First-principles data

We ran r²SCAN with spin-orbit coupling, self-consistent on tetragonal Mn6FeIr4Ga intermetallic (space group I-4m2) and found that its MAE per unit volume K in r2SCAN with self-consistent spin-orbit coupling is 4.75 MJ/m³ and its self-consistent r2SCAN magnetic anisotropy energy per magnetic atom is 0.700 meV.
We ran r2SCAN on triclinic Al4BFGaHNa8O26Si6 (space group P1) and found that its average volume per atom is 13 A^3/atom.
When tetragonal Co2NiPd intermetallic (space group P4/nmm) is calculated with r2SCAN, the ratio of absorption cross-section to particle volume for a small sphere suspended in water at wavelengths of 400 to 700 nm is 14 μm²/μm³ and the ratio of absorption cross-section to particle volume for a small sphere suspended in water at wavelengths of 700 to 1350 nm is 3.3 μm²/μm³.
When the (11-20) surface of beta-USi2 (space group P6/mmm) (4.0 Å film) is calculated with PBEsol+SOC (remark: doubtful: differences from other cells or methods may come from unequal k-meshes, smearings or other settings), the surface energy per unit area is 1.6 J/m².
We ran r2SCAN on orthorhombic barium strontium oxide Ba2SrO3 (space group Cmcm) (6 GPa) and found that its longest O bond length in the first coordination shell is 2.739 Å and its change in cell volume is -6.476 %.
We ran r2SCAN on hexagonal nickel niobium sulfide NiNb4S8 (space group P63/mmc) and found that its Ni 3d PDOS at EF (states/eV/Ni atom) is 0.27, its Nb 4d PDOS at EF (states/eV/Nb atom) is 0.68 and its S 3p PDOS at EF (states/eV/S atom) is 0.11.
When InSe(0001) (P-6m2) on cubic Rb2SnCl6(111) is calculated with r²SCAN+rVV10 with HSE06 band edges, the valence band step from Rb2SnCl6 to InSe is 2.23 eV and the conduction band step from Rb2SnCl6 to InSe is -0.439 eV.
We ran r²SCAN+rVV10 on monoclinic MnS4Se2Ta2 (space group Cc) and found that its average volume per atom is 20 A^3/atom.
We ran PBEsol on orthorhombic calcium tin selenide CaSn2Se3 (space group Immm) (sheared by +0.75% between the [001] and [010] axes) (remark: doubtful) and found that its relative permittivity εr (electronic contribution, averaged over directions) is 19.62 and its static refractive index n(0) averaged over directions is 4.430.
We ran HSE06 on K2NpW3O12 (space group R-3m) and found that its calculated bandgap is 2.4 eV.
When Tl2MnF6 (space group Fm-3m) is calculated with r²SCAN with spin–orbit coupling, the MAE/V is -0.0086 MJ/m³ and the MAE is -0.0082 meV per magnetic atom.
When tetragonal CrRhPt2 intermetallic (space group P4/mmm) is calculated with r2SCAN, the spectral reflectance R(λ) at 450 nm is 70 %, the spectral reflectance R(λ) at 550 nm is 63 %, the spectral reflectance R(λ) at 633 nm is 63 % and the spectral reflectance R(λ) at 650 nm is 64 %.
We ran r2SCAN on trigonal cobalt iridium antimonide Co2IrSb6 (space group P-31m) and found that its modulus of rigidity (G) is 58.0 GPa, its modulus of elasticity is 147 GPa, its Poisson's ratio (μ) is 0.27, its ρ_calc is 8.92 g cm⁻³, its bulk modulus −V(∂P/∂V) is 104 GPa and its A^U is 0.61.
When an In atom occupying a Cd lattice site in orthorhombic cadmium zinc selenide CdZnSe2 (space group Pmn21) is calculated with DD-RSH-CAM, the (+1/0) CTL above the VBM is 2.39 eV and the donor ionization energy (+1/0) is 0.02 eV.
We ran r2SCAN on tetragonal AsBaFMn (space group P4/nmm) and found that its DOS effective mass md* of the conduction band is 5.5 m_0, its conduction-band effective DOS at 300 K is 3.3e+20 cm^-3, its energy offset of the next same-spin conduction band is 0.00 eV, its hole mass is 0.72 m_0, its mdh* is 3.3 m_0 and its NV (300 K) is 1.5e+20 cm^-3.
When Ta5Mo4Pt (space group P4/mmm) is calculated with r2SCAN, the Ta 5d PDOS at EF (states/eV/Ta atom) is 0.43, the Mo 4d PDOS at EF (states/eV/Mo atom) is 0.52 and the Pt 5d PDOS at EF (states/eV/Pt atom) is 0.34.
When TaRh2 (space group Pnma) is calculated with r2SCAN, the unit-cell parameter a is 5.476 Å, the b-axis lattice constant is 4.014 Å, the unit-cell parameter c is 8.220 Å, the ρ_calc is 14.22 g cm⁻³, the mean distance to the closest neighbouring atom is 2.657 Å and the minimum distance from Rh to any other atom is 2.656 Å.
When VMo2Mn (space group F-43m) is calculated with vdW-DF3-opt2, the lowest optical phonon frequency at Γ (imaginary shown as negative) is 206.8 1/cm.
We ran r²SCAN+rVV10 on triclinic C15H11CrNO3 (space group P-1) and found that its E above hull is 288 meV/atom, its E_coh per atom is 5.28 eV atom⁻¹ and its ρ_calc is 1.63 g cm⁻³.
When Rb3Pu2O7 (space group I4/mmm) is calculated with r2SCAN, the E above hull is 56 meV/atom, the E_coh per atom is 4.93 eV atom⁻¹, the ρ_calc is 6.82 g cm⁻³ and the heat of formation with spin-orbit effects included is -2.610 eV atom⁻¹.
We ran r²SCAN+rVV10 on trigonal lanthanum platinum antimonide LaPtSb (space group P3m1) and found that its Sb NQCC (absolute value) is 181 MHz and its highest ν_NQR(Sb) is 54.4 MHz.
We ran r2SCAN on tetragonal As2BiGa4P (space group I-4) ((110)-plane biaxial strain: -0.8%) and found that its unit-cell parameter a is 5.766 Å, its unit-cell parameter c is 11.45 Å, its ρ_calc is 5.833 g cm⁻³, its mean distance to the closest neighbouring atom is 2.444 Å, its min. Ga–1NN distance is 2.392 Å and its longest Ga bond length in the first coordination shell is 2.659 Å.
We ran r²SCAN+rVV10 on orthorhombic ClH2KS (space group Pmma) and found that its Cl-site Vzz is 0.87 ×10²¹ V/m², its Cl-site field-gradient asymmetry parameter is 0.58, its Cl NQCC (absolute value) is 1.71 MHz and its highest ν_NQR(Cl) is 0.901 MHz.
When monoclinic C16H12CdO5 (space group P2/c) is calculated with r²SCAN+rVV10, the average volume per atom is 10 A^3/atom.
When orthorhombic neodymium manganite is calculated with r²SCAN+U, the net magnetic moment excluding 4f moments is 4 μB per formula unit and the magnetisation excluding the 4f contribution is 0.77 T.
When CePd2Ga2 (space group P4/nmm) is calculated with r2SCAN, the enthalpy of formation is -0.8 eV atom⁻¹.
We ran r²SCAN+rVV10 on trigonal chromium titanium telluride Cr4TiTe8 (space group P-3m1) and found that its plasma frequency is 1.74 eV, its square root of the mean-square Fermi velocity is 3.85 ×10⁵ m/s, its electrical resistivity times electron MFP is 66.0 ×10⁻¹⁶ Ω m², its smallest principal plasma frequency is 1.61 eV, its highest plasma frequency ωp in any direction is 1.98 eV and its ρλ along the most favorable axis is 53.2 ×10⁻¹⁶ Ω m².
We ran r2SCAN on rhombohedral La2MgO6Si (space group R-3) and found that its hole effective mass mh* harmonically averaged over directions is 1.778 m_0.
We ran r2SCAN on orthorhombic terbium indium sulfide Tb3InS6 (space group Pnnm) and found that its C11 is 130 GPa, its C12 is 68.9 GPa, its C13 is 51.0 GPa, its C22 is 149 GPa, its C23 is 52.6 GPa and its C33 is 159 GPa.
We ran MACE-MPA-0 (machine-learned potential) on orthorhombic Co2GeNb2Ti (space group Pmc21) and found that its enthalpy of formation is -0.2 eV atom⁻¹.
When rock-salt cerium nitride is calculated with r2SCAN, the high-frequency edge of the phonon DOS is 349 1/cm, the average phonon wavenumber is 212 1/cm, the Debye temperature from the mean lattice vibrational frequency is 407 K, the maximum phonon gap width Δω_max is 39 1/cm, the E_ZPE is 39.5 meV/atom and the cv at 298 K is 0.294 J/g·K.
We ran PBEsol on rock-salt NbC (space group Fm-3m) (+3.6% shear strain between [110] and [001]) and found that its DOS within ~0.2 eV of EF is 0.361 states/eV per atom, its average band velocity magnitude at EF is 8.061 10⁵ m/s, its E(ε) − E(0) is 7.548 meV/atom and its shear stress component is 6.298 GPa.